Calculations on IrHg2K3O6 [#12] with DFT (r2SCAN) yield an energy above the hull (EAH) of 39 meV atom⁻¹, an atomization energy per atom of 3.34 eV atom⁻¹, a density of states at the Fermi energy of 0.05 per eV per atom, a γ_bare of 1.4 mJ/(mol K²), a density of 7.39 g/cc and a formation energy with SOC of -1.042 eV atom⁻¹.